Within DFT (r2SCAN), TiV2Pt in P42/mmc is found to have a reflectivity (450 nm) of 61 %, a reflectivity (550 nm) of 65 %, a reflectivity (633 nm) of 67 % and a reflectivity (650 nm) of 68 %.
Ga3Au2Sr2 in C2/m was studied in DFT (r2SCAN), where its reflectivity (450 nm) equals 46 %, its reflectivity (550 nm) equals 59 %, its reflectivity (633 nm) equals 63 % and its reflectivity (650 nm) equals 62 %.
Zn6PdNi in P4/mmm was studied in DFT (r2SCAN), where its reflectivity (450 nm) equals 58 %, its reflectivity (550 nm) equals 52 %, its reflectivity (633 nm) equals 49 % and its reflectivity (650 nm) equals 50 %.
Within DFT (r2SCAN), In5MgSc4 in P4/mmm is found to have a reflectivity (450 nm) of 57 %, a reflectivity (550 nm) of 55 %, a reflectivity (633 nm) of 52 % and a reflectivity (650 nm) of 52 %.
Within DFT (r2SCAN), PtLaCaSr2 in P4/mmm is found to have a reflectivity (450 nm) of 38 %, a reflectivity (550 nm) of 62 %, a reflectivity (633 nm) of 67 % and a reflectivity (650 nm) of 68 %.
Within DFT (r2SCAN), GaZn2Nb in P4/mmm is found to have a reflectivity (450 nm) of 47 %, a reflectivity (550 nm) of 45 %, a reflectivity (633 nm) of 44 % and a reflectivity (650 nm) of 44 %.
Within DFT (r2SCAN), GaAgRuLa2 in P21/m is found to have a reflectivity (450 nm) of 54 %, a reflectivity (550 nm) of 56 %, a reflectivity (633 nm) of 57 % and a reflectivity (650 nm) of 57 %.
Within DFT (r2SCAN), Ga2Ni3Mn in P4/mmm is found to have a reflectivity (450 nm) of 40 %, a reflectivity (550 nm) of 46 %, a reflectivity (633 nm) of 50 % and a reflectivity (650 nm) of 52 %.
Nb4SiB in P4/mcc was studied in DFT (r2SCAN), where its reflectivity (450 nm) equals 53 %, its reflectivity (550 nm) equals 56 %, its reflectivity (633 nm) equals 59 % and its reflectivity (650 nm) equals 60 %.
MgCuZn3 in Cmcm was studied in DFT (r2SCAN), where its reflectivity (450 nm) equals 78 %, its reflectivity (550 nm) equals 80 %, its reflectivity (633 nm) equals 79 % and its reflectivity (650 nm) equals 79 %.
Within DFT (r2SCAN), GaCaGe in P63/mmc is found to have a reflectivity (450 nm) of 50 %, a reflectivity (550 nm) of 50 %, a reflectivity (633 nm) of 54 % and a reflectivity (650 nm) of 54 %.
Within DFT (r2SCAN), CaPd2Ge2 in P4/nmm is found to have a reflectivity (450 nm) of 49 %, a reflectivity (550 nm) of 68 %, a reflectivity (633 nm) of 72 % and a reflectivity (650 nm) of 73 %.
Within DFT (r2SCAN), Pt3PdTi2 in Cmmm is found to have a reflectivity (450 nm) of 56 %, a reflectivity (550 nm) of 57 %, a reflectivity (633 nm) of 56 % and a reflectivity (650 nm) of 57 %.
Bi3Sn2Ba3 in C2/m was studied in r2SCAN+rVV10, where its reflectivity (450 nm) equals 48 %, its reflectivity (550 nm) equals 47 %, its reflectivity (633 nm) equals 45 % and its reflectivity (650 nm) equals 45 %.
AuAgBa4I2 in P2/m was studied in r2SCAN+rVV10, where its reflectivity (450 nm) equals 16 %, its reflectivity (550 nm) equals 18 %, its reflectivity (633 nm) equals 28 % and its reflectivity (650 nm) equals 29 %.
Within DFT (r2SCAN), CuTi4C3 in P63/mmc is found to have a reflectivity (450 nm) of 47 %, a reflectivity (550 nm) of 47 %, a reflectivity (633 nm) of 50 % and a reflectivity (650 nm) of 50 %.
Within DFT (r2SCAN), SnAg5 in C2 is found to have a reflectivity (450 nm) of 73 %, a reflectivity (550 nm) of 74 %, a reflectivity (633 nm) of 77 % and a reflectivity (650 nm) of 78 %.
BiLa4Te3 in I4/mmm was studied in r2SCAN+rVV10, where its reflectivity (450 nm) equals 27 %, its reflectivity (550 nm) equals 22 %, its reflectivity (633 nm) equals 24 % and its reflectivity (650 nm) equals 24 %.
Within DFT (r2SCAN), CuTi2Si2 in C2/m is found to have a reflectivity (450 nm) of 46 %, a reflectivity (550 nm) of 48 %, a reflectivity (633 nm) of 50 % and a reflectivity (650 nm) of 50 %.
Zn3Ir2Sr in Cmcm was studied in DFT (r2SCAN), where its reflectivity (450 nm) equals 45 %, its reflectivity (550 nm) equals 52 %, its reflectivity (633 nm) equals 51 % and its reflectivity (650 nm) equals 52 %.
Within DFT (r2SCAN), Zn8AgSc3 in P3m1 is found to have a reflectivity (450 nm) of 51 %, a reflectivity (550 nm) of 55 %, a reflectivity (633 nm) of 64 % and a reflectivity (650 nm) of 65 %.
Within DFT (r2SCAN), Ti6MnRu5 in Immm is found to have a reflectivity (450 nm) of 61 %, a reflectivity (550 nm) of 63 %, a reflectivity (633 nm) of 59 % and a reflectivity (650 nm) of 58 %.
Within DFT (r2SCAN), ZnZr5Si3 in P63/mcm is found to have a reflectivity (450 nm) of 47 %, a reflectivity (550 nm) of 51 %, a reflectivity (633 nm) of 50 % and a reflectivity (650 nm) of 49 %.
Within DFT (r2SCAN), HfYLa2N4 in P2/m is found to have a reflectivity (450 nm) of 24 %, a reflectivity (550 nm) of 22 %, a reflectivity (633 nm) of 17 % and a reflectivity (650 nm) of 15 %.
SnCu4Ni in Pmmn was studied in DFT (r2SCAN), where its reflectivity (450 nm) equals 58 %, its reflectivity (550 nm) equals 63 %, its reflectivity (633 nm) equals 64 % and its reflectivity (650 nm) equals 64 %.
Within DFT (r2SCAN), GaIrMg in P-6m2 is found to have a reflectivity (450 nm) of 55 %, a reflectivity (550 nm) of 51 %, a reflectivity (633 nm) of 51 % and a reflectivity (650 nm) of 51 %.
Within DFT (r2SCAN), Nb2BaAs2 in I4/mmm is found to have a reflectivity (450 nm) of 47 %, a reflectivity (550 nm) of 39 %, a reflectivity (633 nm) of 37 % and a reflectivity (650 nm) of 40 %.
Within DFT (r2SCAN), Sc8Te4Se3S in R-3m is found to have a reflectivity (450 nm) of 22 %, a reflectivity (550 nm) of 32 %, a reflectivity (633 nm) of 40 % and a reflectivity (650 nm) of 42 %.
Mn in I4/mmm was studied in DFT (r2SCAN), where its reflectivity (450 nm) equals 30 %, its reflectivity (550 nm) equals 36 %, its reflectivity (633 nm) equals 33 % and its reflectivity (650 nm) equals 32 %.
Within DFT (r2SCAN), IrRhSrSi2 in I-4m2 is found to have a reflectivity (450 nm) of 38 %, a reflectivity (550 nm) of 42 %, a reflectivity (633 nm) of 43 % and a reflectivity (650 nm) of 45 %.
Within DFT (r2SCAN), lanthanum diarsenide in I41/amd is found to have a reflectivity (450 nm) of 46 %, a reflectivity (550 nm) of 47 %, a reflectivity (633 nm) of 51 % and a reflectivity (650 nm) of 52 %.
Cu3AsSe4 in P-43m was studied in DFT (r2SCAN), where its reflectivity (450 nm) equals 33 %, its reflectivity (550 nm) equals 27 %, its reflectivity (633 nm) equals 31 % and its reflectivity (650 nm) equals 31 %.